According to r²SCAN + spin-orbit coupling, BaCaZr8(PO4)12 (P-1) has a VB spin splitting of 0.00 meV, a valence-band spin-splitting strength αv of 0.00 eV Å, a CB spin splitting of 0.00 meV and a spin-splitting parameter α of the conduction band of 0.00 eV Å.